Computed values

GeRh$_8$ [I4/mmm, tetragonal] (biaxially strained by -1.5% in the (110) plane) was studied in DFT-r2SCAN, where its density of states within about 0.2 eV of the Fermi level equals 1.385 states/eV per atom and its mean in-plane stress, positive in tension equals -4.345 GPa.
RuRh2Pd [P4/mmm] was studied in rev-vdW-DF2, where its density of states within about 0.2 eV of the Fermi level equals 1.163 states/eV per atom and its mean Fermi velocity equals 4.363 10⁵ m/s.
Hf2Ti2O [P4/mmm] was studied in DFT-HSE06, where its density of states within about 0.2 eV of the Fermi level equals 0.503 states/eV per atom, its shear modulus (Hill average) equals 88.23 GPa, its Young's modulus (Hill average) equals 221.1 GPa, its elastic constant C11 equals 207.9 GPa, its elastic constant C12 equals 120.2 GPa and its elastic constant C13 equals 103.7 GPa.
Within HSE03, CuNiPtZr [Pmmm, orthorhombic] is found to have a density of states within about 0.2 eV of the Fermi level of 0.585 states/eV per atom and a mean Fermi velocity of 3.851 10⁵ m/s.
Within DFT-HSE06, CuNiSrZn [R3m, rhombohedral] is found to have a density of states within about 0.2 eV of the Fermi level of 0.366 states/eV per atom and a mean Fermi velocity of 6.348 10⁵ m/s.
Ge$_2$Te$_3$ [R-3m, rhombohedral] was studied in r2SCAN+rVV10, where its density of states within about 0.2 eV of the Fermi level equals 0.528 states/eV per atom.
Within DFT-HSE06, AlCu$_2$Ta [P4/mmm, tetragonal] is found to have a density of states within about 0.2 eV of the Fermi level of 0.364 states/eV per atom and a mean Fermi velocity of 7.709 10⁵ m/s.
Ge$_2$NiSr [Cmcm, orthorhombic] (biaxially strained by -1.2% in the (010) plane) was studied in DFT-r2SCAN, where its density of states within about 0.2 eV of the Fermi level equals 0.473 states/eV per atom, its energy relative to the unstrained cell equals 2.144 meV/atom and its mean in-plane stress, positive in tension equals -1.420 GPa.
Within DFT-HSE06, Ca$_2$Rh [I4/mmm, tetragonal] is found to have a density of states within about 0.2 eV of the Fermi level of 0.391 states/eV per atom, a shear modulus (Hill average) of 16.86 GPa, a Young's modulus (Hill average) of 42.87 GPa, an energy relative to the Fm-3m structure of -98.13 meV/atom, a Poisson's ratio (Hill average) of 0.272 and a longitudinal speed of sound in a polycrystal of 3.805 km/s.
A (100) film of Bi$_2$CaF$_8$ (thickness: approx. 8 Å, indexing: ordered cell, substitution: Br for outermost F) was studied in DFT-r2SCAN, where its density of states within about 0.2 eV of the Fermi level equals 0.248 states/eV per atom.
AuHf$_2$Rh [P4/mmm, tetragonal] was studied in HISS, where its density of states within about 0.2 eV of the Fermi level equals 0.638 states/eV per atom and its mean Fermi velocity equals 5.140 10⁵ m/s.
Within DFT-PBEsol, Ba$_3$N$_2$NiO [P4/mmm, tetragonal] is found to have a density of states within about 0.2 eV of the Fermi level of 0.344 states/eV per atom, a spin polarisation near the Fermi level of 11.79 % and a largest spin moment on one atom of 0.825 μB.
Within DFT-r2SCAN, Ir$_3$W [Pm-3m, cubic] is found to have a density of states within about 0.2 eV of the Fermi level of 0.662 states/eV per atom, a mean Fermi velocity of 4.757 10⁵ m/s, a Drude plasma energy (mean over directions) of 5.786 eV and a resistivity times mean free path, ρλ (mean over directions) of 8.579 10⁻¹⁶ Ω m².
Within DFT-HSE06, ordered In$_{0.5}$Ga$_{0.5}$Sb$_{0.5}$As$_{0.5}$ [P4/nmm, tetragonal] (remark: doubtful) is found to have a density of states within about 0.2 eV of the Fermi level of 0.325 states/eV per atom.
TiNb2Si2 [P4/mbm] was studied in WC, where its density of states within about 0.2 eV of the Fermi level equals 0.291 states/eV per atom.
PdPtAuCu2 [Cm] was studied in rev-vdW-DF2, where its density of states within about 0.2 eV of the Fermi level equals 0.440 states/eV per atom.
Within r2SCAN+SOC, the (010) surface plane of Cu$_2$InPt$_3$ [Cmmm, orthorhombic] (6.0-Å-thick slab) is found to have a density of states within about 0.2 eV of the Fermi level of 0.475 states/eV per atom.
Cu3Sn [P63/mmc] (+3% biaxial strain in the (11-20) plane) was studied in r2SCAN+rVV10, where its density of states within about 0.2 eV of the Fermi level equals 0.273 states/eV per atom, its energy relative to the unstrained cell equals 11.24 meV/atom and its mean in-plane stress, positive in tension equals 4.600 GPa.
P$_4$V [C2/c, monoclinic] (biaxially strained by -2.4% in the (100) plane) was studied in HISS, where its density of states within about 0.2 eV of the Fermi level equals 0.259 states/eV per atom.
CuGe4Se3Te2 [I4mm] (at 3 GPa) was studied in optB88-vdW, where its density of states within about 0.2 eV of the Fermi level equals 0.444 states/eV per atom.
Co$_5$Pd$_4$ [I4/mmm, tetragonal] (in the ferromagnetic phase) was studied in DFT-PBEsol, where its density of states within about 0.2 eV of the Fermi level equals 0.921 states/eV per atom, its spin polarisation near the Fermi level equals -70.75 % and its largest spin moment on one atom equals 1.938 μB.
Within DFT (LDA), a (001) film of MgSe$_3$Y$_2$ (thickness: approx. 9 Å, indexing: ordered cell, substitution: Sc for outermost Y) is found to have a density of states within about 0.2 eV of the Fermi level of 0.681 states/eV per atom.
Within MVS, Ca$_5$Mg [P-6m2, hexagonal] is found to have a density of states within about 0.2 eV of the Fermi level of 1.033 states/eV per atom.
Within DFT-HSE06, the (100) surface plane of CoCuLaP$_2$ [I-4m2, tetragonal] (3.9-Å-thick slab) is found to have a density of states within about 0.2 eV of the Fermi level of 0.234 states/eV per atom.